DFT results

At the N12 level, orthorhombic inverse perovskite Ca3SiO (Pnma) (+1% (010) biaxial strain) (remark: doubtful) shows an energy relative to the unstrained cell of 1.521 meV/atom and a mean in-plane stress, positive in tension of 1.473 GPa.
At the r²SCAN+D3(BJ) level, 3R-MoSSe (R3m) (+1.5% (0001) biaxial strain) shows an energy relative to the unstrained cell of 6.344 meV/atom and a mean in-plane stress, positive in tension of 3.636 GPa.
At the PBEsol level, cubic BAs (F-43m) ([110], [001] shear strain component = +1.8%) shows an energy relative to the unstrained cell of 2.050 meV/atom and a shear stress of 2.677 GPa.
According to optB88-vdW, ringwoodite (Mg2SiO4) (-3.6% (001) biaxial strain) has an energy relative to the unstrained cell of 30.21 meV/atom and a mean in-plane stress, positive in tension of -15.20 GPa.